Calculated properties

V$_{2}$O$_{3}$F (C2, #5) | DFT-HSE06 | calculated least direct gap: 2.06 eV